## AlFeCuO4 (No. 91)
r2SCAN+U results
site moments (Cu): -0.63 μB
site moments (Fe): 3.96 μB

## Ni7Y2 (No. 166)
DFT-r2SCAN results
volume: 14 Å³ per atom